## Mo3Mn3B8 (space group Pmm2, #25)
r2SCAN+DMFT at 600 K with a fixed double counting results
percentage of magnetic-ion-derived states at the poorer edge of the DMFT gap Eg, reported as 0 if Eg is zero or set by a wide band: 0.00 %
site-averaged persistent magnetic moment μ_Mn in DMFT: 1.50 Bohr magnetons

## CoNi5Ir6 (space group Immm)
r2SCAN+SOC results
orbital magnetic moment of cobalt with spins along c: 0.089 Bohr magnetons
m_orb(Co) for M ∥ a: 0.068 Bohr magnetons

## TlFeF4 (space group P21/m, #11)
HSE06, on the structure from r2SCAN+U, of the electrons alone, at long wavelengths results
birefringence magnitude: 0.014
index of refraction (n): 1.692

## ordered BaMg2.5Zn2.5 (space group Pmmm, #47)
DFT-r2SCAN results
nearest-neighbour Zn–Zn distance: 2.64 Å
shortest Mg–Zn bond length: 2.80 Å
shortest Ba–Zn bond length: 3.42 Å

## Y2Ir3Al (space group R-3m), (0001) surface, ending in half a plane of Al over Y
DFT-r2SCAN results
surface energy per unit area: 1.9 J m-2

## α-WB (space group I41/amd)
DFT-r2SCAN results
electric field gradient Vzz at W: -4.22 ×10²¹ V/m²
EFG asymmetry parameter η at the W site: 0.47
electric field gradient Vzz at B: -0.36 ×10²¹ V/m²
EFG asymmetry parameter η at the B site: 0.05
abs(CQ) for B: 0.354 MHz
highest B NQR frequency: 0.177 MHz

## MnGa2Br4Cl4 (space group C2/m, #12)
r2SCAN+U+rVV10 results
hole effective mass at 27° from the normal to the ab plane: 8.7 m_e
m*h (∥ [10−1]): 21 m_e
hole eff. mass (b direction): 41 m_e

## CoSi (space group C2/m)
DFT-r2SCAN results
volume: 12 Å3/atom

## sodium manganese trifluoride (space group Pnma, #62)
HSEsol results
theoretical minimum vertical gap between the valence and conduction bands: 4.88 eV

## LuScTe2BrCl (space group Pmm2, #25), -3% biaxial strain in the (001) plane
HSE06+D3 results
remark: without LO-TO splitting
maximum zone-center phonon frequency (no LO-TO splitting): 293 1/cm

## ScAgGa2 (space group Pnma, #62)
DFT-r2SCAN results
mean Bader effective charge QB of Sc: 1.52 e
mean Bader effective charge QB of Ag: -0.62 e
mean Bader effective charge QB of Ga: -0.45 e

## η2-CuAl (space group C2/m)
DFT-r2SCAN results
remark: −1.52 eV and −1.93 eV on other faces
E_ads(Cl) from r2SCAN: -1.64 eV

## rock-salt yttrium nitride, electrons in the conduction band
r2SCAN+SOC results
remark: The undoped crystal's own electrons and holes change the coefficient by 10 μV/K or more up to 10¹⁸ per cm³ at 600 K and up to 10¹⁹ at 900 K, and the second set's often at heavier doping and lower temperature too. Those values hang on the gap, and on giving electrons and holes the same relaxation time. r2SCAN usually makes a gap too narrow. HSE06 gives these bands a gap of 1.07 eV
S (900 K, doping 1e+18 cm⁻³): -219 μV K⁻¹
S (900 K, doping 1e+19 cm⁻³): -345 μV K⁻¹
S (900 K, doping 1e+20 cm⁻³): -198 μV K⁻¹
S (900 K, doping 1e+21 cm⁻³): -66 μV K⁻¹

## brannerite-type magnesium metavanadate (space group C2/m, #12)
r2SCAN+rVV10 results
effective hole mass along a direction 6° from the a axis: 2.8 m_e
hole eff. mass (b direction): 6.5 m_e
hole effective mass at 6° from the normal to the ab plane: 30 m_e

## LaAgIn (space group Imm2)
DFT-r2SCAN results
ε2^inter(0.5 eV): 33
ε2^inter(0.75 eV): 41
ε2^inter(1 eV): 41
ε2^inter(1.25 eV): 26
ε2^inter(1.5 eV): 26
ε2^inter(2 eV): 19

## RbAu(SO4)2 (space group P-1, #2)
DFT-r2SCAN results
elastic tensor component C44: 11.6 GPa
elastic tensor component C55: 17.2 GPa
elastic tensor component C66: 8.8 GPa
elastic tensor component C14: -0.1 GPa
elastic tensor component C15: -3.4 GPa
elastic tensor component C16: 1.0 GPa

## film of face-centered cubic Al(100) on orthorhombic InBr(111), lattice match 4
r2SCAN+rVV10 results
remark: this method failed a lab check: work of separation
work of interfacial separation: 0.496 J m-2

## film of orthorhombic Ni2Si(100) on β-Li3Sb(100)
r2SCAN+rVV10 results
remark: this method failed a lab check: work of separation
work of interfacial separation: 2.00 J m-2

## SrSn4 (space group Imma)
DFT-r2SCAN results
nearest-neighbour Sn–Sn distance: 2.88 Å
shortest Sr–Sn bond length: 3.42 Å

## SrAu2GaAl (space group P4/nmm)
DFT-r2SCAN results
E_f: -0.7 eV per atom

## In3Ga2Sn3 (space group P-1, #2)
DFT-r2SCAN results
average Bader volume per In atom: 26.0 Å³
average Bader volume per Ga atom: 20.3 Å³
average Bader volume per Sn atom: 28.9 Å³

## melt-quenched amorphous 73SiO2·12.4Na2O·14.6BaO
r2SCAN+rVV10 results
remark: a learned potential made the glass
clamped-ion relative permittivity: 2.35
static dielectric constant: 6.32

## Na2YBiO4 (space group P2/m), at 7.5 GPa
r2SCAN+D3(BJ)-ATM results
volume: 13 Å3/atom

## Cs2Rh2NiS4 (space group Cmme)
DFT-r2SCAN results
volume: 25 Å3/atom

## film of rhombohedral RbLuO2(0001) on rhombohedral KLuS2(10-14), lattice match 4
r2SCAN+rVV10 results
work of interfacial separation: 0.176 J m-2
shortest interatomic distance across the interface: 3.58 Å
interfacial dipole: -0.860 eV

## HfTi3As2P2 (space group P3m1, #156)
DFT-r2SCAN results
shear modulus μ: 90.1 GPa
elastic modulus (E): 222 GPa
lateral contraction ratio ν: 0.23
ρ: 6.57 g/cm3
bulk modulus: 137 GPa
universal anisotropy index A^U: 0.51

## MgHgTeSe (space group R3m, #160)
Boltzmann equation in r2SCAN+rVV10 results
off-diagonal share of the lattice thermal conductivity at 300 K from r2SCAN Boltzmann transport: 6.00 %
ratio of maximum to minimum directional lattice thermal conductivity at 300 K from the Boltzmann transport equation with the r2SCAN functional: 2.13
lowest directional κL at 300 K (r2SCAN, phonon BTE): 0.91 W m-1 K-1
r2SCAN BTE mode-averaged phonon linewidth normalized by frequency at 300 K: 6.90 %
average κ_lat (r2SCAN+vdW, 300 K): 1.59 W m-1 K-1

## MnSbSe2I (space group C2/m, #12)
r2SCAN+rVV10 results
E_f: -0.6 eV per atom

## film of B1 TbTe(100) on cubic InAs(100)
r2SCAN+rVV10 results
remark: this method failed a lab check: work of separation
work of interfacial separation: 0.986 J m-2

## Li2CdSiS4 (space group Pmn21, #31), Cd-site vacancy
DFT-HSE06 results
E(-2/0) - E_VBM: 1.68 eV
E_CBM - E(-2/0): 2.19 eV

## melt-quenched amorphous Sc40O60, O-site vacancy, mean over sites, Fermi level at the valence band's top, against O2 molecules
DFT-r2SCAN results
remark: the same calculation in HSE06 failed its lab check; a learned potential made the glass
formation energy of the +2 charge state: -0.62 eV
formation energy of the +1 charge state: 2.79 eV
formation energy of the 0 charge state: 6.36 eV
formation energy of the -1 charge state: 10.49 eV
formation energy of the -2 charge state: 14.74 eV

## CuN3 (space group I41/a)
DFT-PBEsol results
E_f: 0.5 eV per atom
observed: formation enthalpy 280 kJ/mol